With r2SCAN+rVV10, we obtain for PaAcSr2Sb4 [P2/m] a mean Bader charge (Sr) of 1.42 e, a mean Bader charge (Ac) of 1.74 e, a mean Bader charge (Pa) of 1.73 e and a mean Bader charge (Sb) of -1.58 e.